First-principles data

r²SCAN+rVV10 run on Ra3SeS2 [P-3m1] finished: EFG V_zz (Se) = 0.96 ×10²¹ V/m², η of the EFG at Se = 0.00, EFG V_zz (S) = -0.184 ×10²¹ V/m², η of the EFG at S = 0.00, unsigned quadrupole coupling constant (QCC) of S = 0.308 MHz, highest zero-field quadrupole resonance frequency of the S nuclei = 0.154 MHz
r2SCAN meta-GGA run on Sc4AuC2P [P-6m2] finished: EFG V_zz (C) = 0.57 ×10²¹ V/m², η of the EFG at C = 0.00, EFG V_zz (P) = -2.22 ×10²¹ V/m², η of the EFG at P = 0.00
r2SCAN meta-GGA run on MgPd4Ag [Cmmm] finished: EFG V_zz (Mg) = -0.41 ×10²¹ V/m², η of the EFG at Mg = 0.26, unsigned quadrupole coupling constant (QCC) of Mg = 1.95 MHz, highest zero-field quadrupole resonance frequency of the Mg nuclei = 0.577 MHz, EFG V_zz (Ag) = -5.37 ×10²¹ V/m², η of the EFG at Ag = 0.10
r2SCAN meta-GGA run on Zr5Ga2Bi2 [Cmce] finished: EFG V_zz (Ga) = 3.75 ×10²¹ V/m², η of the EFG at Ga = 0.19, unsigned quadrupole coupling constant (QCC) of Ga = 15.5 MHz, highest zero-field quadrupole resonance frequency of the Ga nuclei = 7.80 MHz, EFG V_zz (Bi) = 17.1 ×10²¹ V/m², η of the EFG at Bi = 0.51
r2SCAN meta-GGA run on TiTaWRu [P4mm] finished: EFG V_zz (Ti) = 0.02 ×10²¹ V/m², EFG V_zz (W) = 16.3 ×10²¹ V/m², η of the EFG at W = 0.00, EFG V_zz (Ru) = -5.06 ×10²¹ V/m², η of the EFG at Ru = 0.00, unsigned quadrupole coupling constant (QCC) of Ru = 56.2 MHz
r2SCAN meta-GGA run on Ti3Rh2Pt [Cmmm] finished: EFG V_zz (Rh) = 4.10 ×10²¹ V/m², η of the EFG at Rh = 0.05
r2SCAN meta-GGA run on BaPd2As2 [P21/m] finished: EFG V_zz (Ba) = -1.21 ×10²¹ V/m², η of the EFG at Ba = 0.37, unsigned quadrupole coupling constant (QCC) of Ba = 6.92 MHz, highest zero-field quadrupole resonance frequency of the Ba nuclei = 3.54 MHz
r2SCAN meta-GGA run on NiCr3S6 [R-3] finished: EFG V_zz (Ni) = -1.58 ×10²¹ V/m², η of the EFG at Ni = 0.00, unsigned quadrupole coupling constant (QCC) of Ni = 6.19 MHz, highest zero-field quadrupole resonance frequency of the Ni nuclei = 3.09 MHz, EFG V_zz (S) = 3.69 ×10²¹ V/m², η of the EFG at S = 0.25
r2SCAN meta-GGA run on rutile-type zirconia [P4_2/mnm] finished: EFG V_zz (Zr) = 6.92 ×10²¹ V/m², η of the EFG at Zr = 0.78, unsigned quadrupole coupling constant (QCC) of Zr = 29.5 MHz, highest zero-field quadrupole resonance frequency of the Zr nuclei = 8.08 MHz, EFG V_zz (O) = -1.19 ×10²¹ V/m², η of the EFG at O = 0.51
r2SCAN meta-GGA run on ScRuIn3 [Pm-3m] finished: EFG V_zz (Sc) = 3.01 ×10²¹ V/m², η of the EFG at Sc = 0.00, unsigned quadrupole coupling constant (QCC) of Sc = 16.0 MHz, highest zero-field quadrupole resonance frequency of the Sc nuclei = 3.43 MHz, EFG V_zz (Ru) = 0.66 ×10²¹ V/m², η of the EFG at Ru = 0.00
r2SCAN meta-GGA run on Ca2MgIr4P3 [P-4m2] finished: EFG V_zz (Ca) = 1.97 ×10²¹ V/m², η of the EFG at Ca = 0.10, unsigned quadrupole coupling constant (QCC) of Ca = 1.94 MHz, highest zero-field quadrupole resonance frequency of the Ca nuclei = 0.416 MHz, EFG V_zz (Mg) = -0.52 ×10²¹ V/m², η of the EFG at Mg = 0.00
r²SCAN+U run on Nb3VO8 [Cm] finished: EFG V_zz (V) = -1.38 ×10²¹ V/m², η of the EFG at V = 0.35, unsigned quadrupole coupling constant (QCC) of V = 1.73 MHz, highest zero-field quadrupole resonance frequency of the V nuclei = 0.367 MHz